First-principles data

1. Y4GaN5 (space group Cmc21, orthorhombic): r2SCAN ΔE_f -1.62 eV/atom
2. Mn2AuN (space group P21/m, monoclinic): r2SCAN ΔE_f -0.45 eV/atom
3. CaMgZn17 (space group R3m, rhombohedral): r2SCAN ΔE_f -0.11 eV/atom
4. Er2SeS2 (space group Immm): HSE06+D3 ΔE_f -2.29 eV/atom